Calculated properties

formula & symmetry & theory & result \\
\hline
Ga₃Y₄BN₈ & P3m1 & r²SCAN & cell volume (16 atoms) 228.0 Å³ \\
KB₂H₇ & C2 & PBE & cell volume (20 atoms) 239.2 Å³ \\
Y₄Au₃Zn & P4/mmm & AM05 & cell volume 177.8 Å³; number of formula units Z 1; volume per atom 22.23 Å³ \\
ordered Si₀.₅Sn₀.₅ & Pm3̄m & PW91 & cell volume 44.70 Å³; number of atoms in the cell 2 \\
Ta₃Al₅ & Cmmm & PBEsol & cell volume (Z = 2) 257.1 Å³ \\
AsAl₃B₂N₆ & P3m1 & rev-vdW-DF2 & cell volume 114.2 Å³; number of formula units Z 1 \\
Pb₃Cd₂S₅ & C2/m & PBEsol & cell volume (20 atoms) 466.9 Å³ \\
Na2IrSiO6 & P21/c & HSE06 & cell volume 191.2 Å³; number of atoms in the cell 20 \\
CuZnPb₂O₆ & R3 & PBE & cell volume (hexagonal axes) 380.9 Å³; number of formula units Z 3 \\
ZrNAt & Pmmn & PET-MAD-S 1.6+D3(BJ) (machine-learned potential) & cell volume (Z = 2) 150.5 Å³ \\
KLiMnN₂ & C2/m & r²SCAN & cell volume 266.2 Å³; number of atoms in the cell 20 \\
antifluorite Mg₂Ge & Fm3̄m & PW91 & cell volume 268.2 Å³; number of atoms in the cell 12 \\